Formula	Symmetry	Theory	Remark	Result	lab value
Cs4ErY3Se8	R-3m	r2SCAN+rVV10	-	hull distance 0.0 meV per atom; density ρ 5.22 g/cm3	-
monoclinic K₃Tb₂ScS₆	C2/m, No. 12	r2SCAN+rVV10	4f levels left out	hull distance 9 meV per atom; density ρ 3.77 g/cm3	-
monoclinic RbTlSiTeSe₂	C2/m, No. 12	r2SCAN+rVV10	-	hull distance 43 meV per atom; cohesive energy of the solid 3.37 eV per atom; density ρ 5.06 g/cm3; formation energy per atom including spin-orbit coupling -0.696 eV per atom	-
monoclinic Ba₃Er₂Cu₂PtO₁₀	C2/m, No. 12	DFT (r2SCAN)	4f levels left out	hull distance 0.0 meV per atom; density ρ 7.99 g/cm3; total magnetic moment without the 4f contribution 0.00 μB per formula unit; formation energy per atom including spin-orbit coupling -2.434 eV per atom	-
tetragonal copper bismuth oxide (Bi₂CuO₄)	I4/mmm, No. 139	DFT (r2SCAN)	-	hull distance 115 meV per atom; cohesive energy of the solid 3.88 eV per atom; density ρ 9.44 g/cm3; formation energy per atom including spin-orbit coupling -0.905 eV per atom	Bi2CuO4 (P4/ncc): density = 8.56 g/cm³
cubic calcium polonide (CaPo)	Fm3̄m, No. 225	r2SCAN+rVV10	-	hull distance 0.0 meV per atom; cohesive energy of the solid 3.96 eV per atom; density ρ 6.02 g/cm3; formation energy per atom including spin-orbit coupling -1.519 eV per atom	density = 6.04 g/cm³ (halite type)
triclinic C₂₆H₃₂N₈O₆S₂	P1̄, No. 2	r2SCAN+rVV10	-	hull distance 222 meV per atom; cohesive energy of the solid 4.75 eV per atom; density ρ 1.40 g/cm3	-
TmTcF7	P21	DFT (r2SCAN)	4f levels left out	hull distance 0.0 meV per atom; density ρ 5.26 g/cm3; total magnetic moment without the 4f contribution 0.00 μB per formula unit	-
rhombohedral Cs₄LaU₃Se₈	R3̄m, No. 166	r2SCAN+rVV10	-	hull distance 0.0 meV per atom; cohesive energy of the solid 4.68 eV per atom; density ρ 6.07 g/cm3; formation energy per atom including spin-orbit coupling -1.722 eV per atom	-
cubic ScMnRuAl	F4̄3m, No. 216	DFT (r2SCAN)	-	hull distance 2 meV per atom; cohesive energy of the solid 4.81 eV per atom; density ρ 6.19 g/cm3	-
monoclinic C₁₄H₁₀Cl₂N₂	P2₁/c, No. 14	r2SCAN+rVV10	-	hull distance 350 meV per atom; cohesive energy of the solid 5.10 eV per atom; density ρ 1.55 g/cm3	-
monoclinic manganese(II) arsenate (Mn₃(AsO₄)₂)	P2₁/c, No. 14	r2SCAN+U	-	hull distance 10 meV per atom; density ρ 4.29 g/cm3	-